## Mg3Mn2HgS6 [P3m1, trigonal]
MACE-MPA-0 (machine-learned potential) results
remark: not the ground state
volume of the conventional unit cell: 282.7 Å³
number of atoms in the cell: 12
volume per atom: 23.56 Å³

## RbSc2Cl7 [Cmmm, orthorhombic]
DFT (LDA) results
volume of the conventional unit cell: 489.9 Å³
number of formula units Z: 2

## Ti2GaC [R3m, rhombohedral]
DFT-PBEsol results
unit cell volume (hexagonal axes): 160.2 Å³
number of atoms in the cell: 12

## MgRh3Ge2 [Pnma, orthorhombic]
DFT (r2SCAN) results
cell volume: 359.8 Å³
number of atoms in the cell: 24

## YbNi2Ge2 [I4/mmm, tetragonal]
PET-OMat-S (machine-learned potential) results
volume of the conventional unit cell (10 atoms): 158.2 Å³

## CdGa2SiN4 [R-3]
DFT (r2SCAN) results
unit cell volume (hexagonal axes): 2472 Å³
number of formula units Z: 18

## zinc blende copper monoxide
DFT-PBEsol results
cell volume V: 89.46 Å³
number of formula units Z: 4

## GeSi3O8 [C2/m, monoclinic]
DFT-PBEsol results
unit cell volume: 197.7 Å³
number of formula units Z: 2
volume per atom: 8.238 Å³

## LiAgCdSiSe3Te [P1]
MACE-MPA-0 (machine-learned potential) results
unit cell volume: 217.0 Å³
number of atoms in the cell: 8

## TaV2Ge2 [P4/mbm, tetragonal]
MACE-MPA-0 (machine-learned potential) results
volume of the unit cell: 148.0 Å³
number of atoms in the cell: 10

## HfTiO4 [Pca21]
DFT (r2SCAN) results
cell volume (24 atoms): 259.7 Å³

## CaSc2Rh3 [P4/mmm]
hybrid DFT (HSE06) results
volume of the unit cell (6 atoms): 105.3 Å³

## Mg3HgZn4Te8 [P3m1, trigonal]
DFT (r2SCAN) results
cell volume V (16 atoms): 502.0 Å³

## Ti5VCrBi [P4/mmm]
DFT (r2SCAN) results
unit-cell volume (8 atoms): 142.5 Å³

## Sb2SeTe2 [R3m, rhombohedral]
SevenNet-0+D3(BJ) (machine-learned potential) results
unit cell volume (hexagonal axes, 15 atoms): 445.0 Å³

## Pd3PtSi8 [Pm-3m]
hybrid DFT (HSE06) results
volume of the unit cell (12 atoms): 190.6 Å³